Pd2PtHg2O8 (space group C2/m) | r2SCAN meta-GGA | unit cell volume (Z = 2) 340.9 Å³
VMoO5 (space group Cm) | r2SCAN+U | unit cell volume 184.0 Å³ | number of atoms in the cell 14 | volume per atom 13.14 Å³